Calculated properties

Crystal; Space group; Case; Functional; Result
MgZnSe2; No. 160; at a pressure of 3 GPa; DFT (PBEsol); calculated band gap 1.74 eV
FeO2; No. 61; -; r2SCAN+U; bulk modulus 187 GPa
MnO(OH); Pmn21; -; r2SCAN+rVV10; lead of parallel spins over the best other order -65.7 meV per magnetic atom
cubic CsPbBr3; -; -; r2SCAN with spin-orbit coupling; valley splitting of the valence edge in r2SCAN 0.000 meV